ZnCdMg2O4 (Cm, monoclinic), biaxially strained by +1% in the (001) plane, cell otherwise fixed / HISS / computed smallest direct gap: 3.771 eV
Al2Ga5Sc5 (C2/m, monoclinic) / r²SCAN / elastic constant (C11): 157 GPa / elastic constant (C12): 67.2 GPa / elastic constant (C13): 34.5 GPa / elastic constant (C22): 173 GPa / elastic constant (C23): 49.4 GPa / elastic constant (C33): 140 GPa
Rb3LaBr6 (P21/c) / r²SCAN+rVV10 / electron density of states mass: 36 m_e / effective density of conduction states at 300 K: 5.5e+21 per cm³ / distance to the next conduction band: 0.00 eV / hole mass: 11 m_e / hole density of states mass: 15 m_e / effective density of valence states at 300 K: 1.4e+21 per cm³
SrSb2S4 (P21/c, monoclinic) / r²SCAN+rVV10 / nearest neighbours (Sb–S): 2.40 Å / nearest neighbours (Sr–S): 2.97 Å
LaCoC2 (Cc), electrons / r²SCAN with spin–orbit coupling (remark: The undoped crystal's own electrons and holes change the coefficient by 10 μV/K or more up to 10²⁰ per cm³ at 300 K, up to 10²¹ at 600 K and up to 10²¹ at 900 K, and the second set's often at heavier doping and lower temperature too. Those values hang on the gap, and on giving electrons and holes the same relaxation time. r2SCAN usually makes a gap too narrow. HSE06 gives these bands a gap of 0.31 eV) / Seebeck coefficient at 600 K (doping 1e+18 per cm³): -28 μV/K / Seebeck coefficient at 600 K (doping 1e+19 per cm³): -31 μV/K / Seebeck coefficient at 600 K (doping 1e+20 per cm³): -57 μV/K / Seebeck coefficient at 600 K (doping 1e+21 per cm³): -126 μV/K
TiAg2BeSe4 (I-4, tetragonal) / CAM-B3LYP (remark: without LO-TO splitting) / top optical phonon: 433 cm⁻¹
amorphous Hf33.33O66.67, Ir atom occupying a Hf site (IrHf) / HSE06 (remark: this method missed its lab check; a learned potential made the glass) / standard deviation over sites of the vertical level above valence band (charge +1 to 0): 0.51 eV / standard deviation over sites of the vertical level above valence band (charge 0 to +1): 0.15 eV / standard deviation over sites of the vertical level above valence band (charge 0 to -1): 0.22 eV / standard deviation over sites of the vertical level above valence band (charge -1 to 0): 0.32 eV / standard deviation over sites of the vertical level above valence band (charge -1 to -2): 0.77 eV / standard deviation over sites of the vertical level above valence band (charge -2 to -1): 0.41 eV
Os2OF8 (C2/m, monoclinic) / r²SCAN+rVV10 shifted to the HSE06 gap / refractive index at 589 nm (at 23° from a): 1.72 / refractive index at 589 nm (along b): 1.80 / refractive index at 589 nm (at 23° from c): 2.71
tetragonal Nb4N3 / r²SCAN / resistivity times mean free path along worst axis: 14.6 ×10⁻¹⁶ Ω m²
Hg6Si2O7 (C2/m, monoclinic), at a temperature of 300 K / r²SCAN / frequency below which heat is carried in 100 nm grains (50%): 40 cm-1 / frequency below which heat is carried in 100 nm grains (90%): 179 cm-1
Ni5Y2Si2 (P4/mmm, tetragonal) / r²SCAN / density: 6.697 g/cm³ / mean distance to the nearest neighbour: 2.433 Å / lattice constant a: 3.989 Å / lattice constant c: 8.218 Å / mean distance from the Ni site to its first shell of neighbours: 2.544 Å
MgB (R-3m, rhombohedral) / r²SCAN+rVV10 / rms displacement along one axis at 298 K (Mg): 0.082 Å / rms displacement along one axis at 298 K (B): 0.070 Å
Bi3SbO7 (P-1, triclinic), Cr atom occupying a Sb lattice site (CrSb), at (0, 0, 0), Wyckoff 1a / r²SCAN with HSE06 band edges / zero phonon line (electron capture at charge -1): 1.81 eV / relaxation energy (electron capture at charge -1): 0.85 eV / mean phonon energy (electron capture at charge -1): 69 meV / lower bound on the Huang Rhys factor (electron capture at charge -1): 12.3 / classical barrier to nonradiative capture (electron capture at charge -1): 0.27 eV / emission peak if radiative (electron capture at charge -1): 0.96 eV
MnMgBiO6 (P-1, triclinic) / r²SCAN / elastic constant (C24): 19.2 GPa / elastic constant (C25): 19.8 GPa / elastic constant (C26): -0.2 GPa / elastic constant (C34): 6.3 GPa / elastic constant (C35): -1.1 GPa / elastic constant (C36): 0.5 GPa
Dy2AsO2 (I4/mmm, tetragonal), in the Sc2AsO2 lattice / GGA-PBEsol / net moment: 2.0 μB per atom
Sr2TeCl2 (R-3m, rhombohedral), in the Sr2TeBr2 lattice / SCAN+rVV10 / computed band gap: 3.3 eV
NiSi (Pmmn, orthorhombic) / HSE06 / lowest optical phonon at the zone centre (negative if imaginary): 188.1 cm⁻¹
ScYSe3 (Pnma, orthorhombic), at a temperature of 600 K / r²SCAN / cubic forces at classical thermal displacements percent of harmonic: 26 / four phonon percent of heat carrying phonons scattering: 23 / tunnelling percent of conductivity: 37
Sn2HfS4 (Pnma, orthorhombic), (201) face / r²SCAN+rVV10 / surface energy: 0.4 J/m²
chalcopyrite InCuS2, Be atom occupying a Cu lattice site (BeCu), substituted fraction x = 1/8 / HSE06 / substitution energy: 0.5 eV
Ni2Te3O8 (C2/c), (001) surface, ending in O over Te / r²SCAN+U / outer atoms move out from slab middle (O): -0.14 Å
Ga3Ag2Ca (P6/mmm, hexagonal) / r²SCAN / mean Bader basin volume (Ca): 14.6 Å³ / mean Bader basin volume (Ag): 20.5 Å³ / mean Bader basin volume (Ga): 19.7 Å³
TiMg14CaO16 (Pmmm, orthorhombic) / r²SCAN+U / field gradient Vzz (Ca): -3.49 ×10²¹ V/m² / field gradient's asymmetry (Ca): 0.57 / quadrupole coupling size (Ca): 3.44 MHz / highest NQR line (Ca): 0.713 MHz / field gradient Vzz (Ti): 4.51 ×10²¹ V/m² / field gradient's asymmetry (Ti): 0.85
1:2 ordered perovskite Ba3MgNb2O9(10-12)/kesterite-type Cu2ZnGeTe4(100) heterointerface / r²SCAN+rVV10 with HSE06 band edges / valence offset (film less substrate): -2.92 eV / conduction offset (film less substrate): 0.95 eV